At the PET-OMAD-S (machine-learned potential) level, Ti3AlN [Pm-3m] shows a conventional cell volume (Z = 1) of 68.20 Å³. At the PET-OMATPES (a learned potential that was trained on r2SCAN), at its own relaxed structure and not DFT's level, GdRu2 [P63/mmc] shows a conventional cell volume of 214.4 Å³ and a number of formula units Z of 4. At the LC-ωPBE level, caesium aluminium molybdate [P-3m1, #164] shows a conventional cell volume of 220.4 Å³ and a number of atoms in the cell of 12. According to GGA-PBEsol, YCuSTe [P21/c, #14] has a conventional cell volume (Z = 4) of 331.9 Å³. At the RPBE level, B1 indium monoarsenide shows a conventional cell volume (Z = 4) of 194.6 Å³. According to r²SCAN, silicon(IV) selenide [P6322, #182] has a conventional cell volume (Z = 4) of 407.7 Å³. At the r²SCAN level, ZrFe2Cu [R3m, #160] shows a conventional cell volume (hexagonal axes) of 514.4 Å³ and a number of formula units Z of 9. According to PET-OMAD-S+D3(BJ) (machine-learned potential), MgZnSSe [R3m, #160] has a conventional cell volume (hexagonal axes) of 261.9 Å³ and a number of formula units Z of 3. According to HSE, AuNa2Ag [I-4m2, #119] has a conventional cell volume of 167.2 Å³, a number of atoms in the cell of 8 and a volume per atom of 20.90 Å³. At the HSE level, PtCuZn [I4mm, #107] shows a conventional cell volume (6 atoms) of 81.16 Å³ and a volume per atom of 13.53 Å³. At the SevenNet-0 (machine-learned potential) level, GaIn2AlN4 [Cmmm, #65] shows a conventional cell volume of 185.1 Å³ and a number of formula units Z of 2. According to r²SCAN, NbW3Mo2 [Imma, #74] has a conventional cell volume of 386.6 Å³, a number of formula units Z of 4 and a volume per atom of 16.11 Å³. According to r2SCAN+rVV10, FeSi4P4 [P1, #1] has a conventional cell volume of 142.3 Å³ and a number of atoms in the cell of 9. According to r2SCAN+rVV10, Hf2TaZrS8 [P3m1, #156] has a conventional cell volume (12 atoms) of 260.5 Å³. According to PET-MAD-S 1.6 (machine-learned potential), β-SrCN2 [R-3m] has a conventional cell volume (hexagonal axes, Z = 3) of 208.2 Å³. According to r²SCAN, Pb2PdF6 [Cmce, #64] has a conventional cell volume of 585.0 Å³, a number of atoms in the cell of 36 and a volume per atom of 16.25 Å³.